Computed values

## Ca<sub>2</sub>Pd<sub>2</sub>Cu, slab model of the (100) surface, roughly 7 angstroms thick, using the ordered phase's crystallographic axes
HSE06 results
workfunction: 3.28 eV

## tetragonal Y<sub>2</sub>PdGe<sub>2</sub> [P4/mbm], (100) slab, 6.8 Å slab
r2SCAN results
workfunction: 3.46 eV

## CuAl<sub>8</sub>, slab model of the (100) surface, ~8 Å slab cut parallel to {110} of the cubic parent structure, with Co occupying the outermost Al sites
PBEsol results
workfunction: 4.66 eV

## orthorhombic SrCaCuSi<sub>3</sub> [Fmmm], (001) slab, terminated by CuSi over 2 Si
r2SCAN results
workfunction: 5.13 eV

## orthorhombic Mn<sub>5</sub>Co<sub>3</sub> [Cmmm], (100) slab, terminated by Mn<sub>3</sub>Co over Mn<sub>2</sub>Co<sub>2</sub>
r2SCAN results
workfunction: 4.61 eV

## AuCu3-type YbSn<sub>3</sub>, (100) slab, terminated by YbSn over 2 Sn
r2SCAN results
workfunction: 3.20 eV

## Ti5In6 [Immm], (001) surface, 19.8 Å film
OFR2 results
workfunction: 3.90 eV

## tetragonal La<sub>5</sub>Cu<sub>4</sub>AuAl<sub>15</sub> [I4mm], (1110) slab, terminated by 5 Al over La<sub>5</sub>Al<sub>10</sub>
r2SCAN results
workfunction: 3.99 eV

## Zr2InC MAX phase [P63/mmc], (10-11) surface, ending in Zr over C
r2SCAN results
workfunction: 3.19 eV

## rhombohedral BaRh<sub>2</sub>Sb [R-3m], (10-10) slab, 3.9 Å slab
r2SCAN results
workfunction: 2.84 eV

## triclinic Mn<sub>4</sub>Al<sub>11</sub> [P-1], (110) slab
r2SCAN results
workfunction: 4.02 eV

## rhombohedral Nb<sub>2</sub>WTiC<sub>4</sub> [R3m], (11-20) slab, 7.7 Å slab
BEEF-vdW results
workfunction: 4.21 eV

## trigonal WFeP<sub>8</sub> [P-31c], (11-20) slab, terminated by P over P and P
r2SCAN results
workfunction: 5.15 eV

## cubic TaTc [Pm-3m], (221) slab
r2SCAN results
workfunction: 4.06 eV

## WIr2Ga, (110) film, about 10 Å thick
PBEsol results
workfunction: 4.83 eV

## 3R-CaGe<sub>2</sub>, (10-11) slab, terminated by Ge over Ca
r2SCAN results
workfunction: 4.07 eV

## Sc5Ag4In [P4/mmm], (100) surface, ending in 4 Ag (out of Ag4In) over 5 Sc
r2SCAN results
workfunction: 4.05 eV

## tetragonal Ta<sub>5</sub>W<sub>3</sub> [P4/mmm], (214) slab
r2SCAN results
workfunction: 4.02 eV

## Pd3Tl2S2 [R-3m], (10-11) surface, ending in half a plane of PdTl over S
r2SCAN results
workfunction: 4.74 eV

## YPdGa2 [Cmcm], (110) surface, ending in 2 Ga over Pd
r2SCAN results
workfunction: 4.52 eV

## cubic TaRuRhZn [F-43m], (111) slab, terminated by Ru over Ta
r2SCAN results
workfunction: 4.28 eV

## tetragonal Y<sub>2</sub>AuIn [P4/mmm], (100) slab, terminated by 2 Y over AuIn
r2SCAN results
workfunction: 3.22 eV

## HfZrSbAs [P-6m2], (11-20) surface, 7.7 Å film
HSE06 results
workfunction: 4.06 eV

## LiScPt2 [Fm-3m], (221) surface
r2SCAN results
workfunction: 3.99 eV